Calculated properties

[r2SCAN] Nb2Mn3Be (P63/mmc): magnetic moment = 0.00 μB/formula unit
[r²SCAN+U] Fe5SiO8 (R3m): magnetic moment per formula unit = 12.00 μB
[HSE06] BiRuFe2O6 (R3) (remark: another spin order may be lower): total spin moment = 1.0 μB/formula unit
[r2SCAN] Cd3Mn3S2Se4 (P-3m1) (remark: not the ground state): net moment = 14.98 μB/formula unit
[r²SCAN+U] perovskite rubidium manganese fluoride: total magnetic moment = 0.00 μB per formula unit
[r²SCAN+rVV10] Li2MnN2H2 (Ima2): net moment per formula unit = 0.00 μB
[r2SCAN] boron oxide (Imm2): magnetic moment = 0.00 μB/formula unit
[r2SCAN] FeCoPd (P4mm): total magnetic moment = 5.18 μB/formula unit
[PBE] WReS3Se (P3m1): magnetic moment per formula unit = 0.29 μB
[r2SCAN] Sc2GaN3 (Cmc21): net moment = 0.00 μB/formula unit
[r2SCAN] Na3SrNb4O12 (P42mc): net moment = 0.00 μB/formula unit
[r2SCAN] BeSn3O7 (P63): total spin moment = 0.00 μB/formula unit